First-principles data

compound & symmetry & theory & result \\
\hline
LaNi2Sb2 & C2/m & r2SCAN & 5d-projected electron count per La site in the occupied bands 2.3; occupied La 5d band center relative to the Fermi level -2.64 eV; 4f-projected electron count per La site in the occupied bands 0.2; occupied La 4f band center relative to the Fermi level -1.75 eV; 3d-projected electron count per Ni site in the occupied bands 9.0; occupied Ni 3d band center relative to the Fermi level -1.88 eV \\
La$_{3}$Mg$_{3}$PtIn$_{2}$ & P$\bar{6}$2m & r2SCAN & 5d-projected electron count per La site in the occupied bands 2.3; occupied La 5d band center relative to the Fermi level -1.51 eV; 4f-projected electron count per La site in the occupied bands 0.1; occupied La 4f band center relative to the Fermi level -1.25 eV; 5d-projected electron count per Pt site in the occupied bands 9.1; occupied Pt 5d band center relative to the Fermi level -3.23 eV \\